Calculated properties

CrB-type NbB (No. 63), spin-orbit: if heavy / r²SCAN / minimum over directions of the phonon-limited resistivity ρ at 300 K (r2SCAN, with SOC correction if any) 8.34 μΩ·cm / ρ_max/ρ_min over directions (r2SCAN, SOC-corrected where applicable) 1.53 / resistivity due to phonon scattering at 77 K, calculated with Ziman's formula 0.62 μΩ·cm / temperature coefficient of the phonon-limited resistivity at 300 K (r2SCAN, with any spin-orbit correction) 0.455 % per K / Drude relaxation time at 300 K (r2SCAN, with any spin-orbit correction) 21.1 fs / plasma frequency ωp (r²SCAN, with any spin-orbit correction) 4.90 eV